First-principles data

r2SCAN predicts that Mg₂Au₃In (space group P4/mmm) has a heat of formation of -0.47 eV per atom. r2SCAN + SOC gives valence-band holes in Bi₃CuS₅ (space group C2/m) (remark: The undoped crystal's own electrons and holes change the coefficient by 10 μV/K or more up to 10¹⁹ per cm³ at 300 K, up to 10²⁰ at 600 K and up to 10²⁰ at 900 K, and the second set's often at heavier doping and lower temperature too. Those values, of which some even have their sign reversed, hang on the gap, and on giving electrons and holes the same relaxation time. r2SCAN usually makes a gap too narrow. HSE06 gives these bands a gap of 0.38 eV) a Seebeck coefficient at 300 K and a carrier concentration of 1e+18 cm⁻³ of -18 μV K⁻¹, a Seebeck coefficient at 300 K and a carrier concentration of 1e+19 cm⁻³ of 209 μV K⁻¹, a Seebeck coefficient at 300 K and a carrier concentration of 1e+20 cm⁻³ of 209 μV K⁻¹ and a Seebeck coefficient at 300 K and a carrier concentration of 1e+21 cm⁻³ of 69 μV K⁻¹.